Simulation summary

formula & space group & case & functional & atomic volume [Å³/atom] \\
\hline
ordered Si$_{1.5}$Ge$_{0.5}$C & #36 & -0.5% uniaxial strain parallel to [100] & hybrid DFT (HSE06) & 13.1 \\